Calculated properties

We ran HSE06 momentum matrix elements and transition energies on the mercury defect in Al8Ga28N36 and found that its radiative capture coefficient Cn is 0.628 10⁻¹³ cm³/s.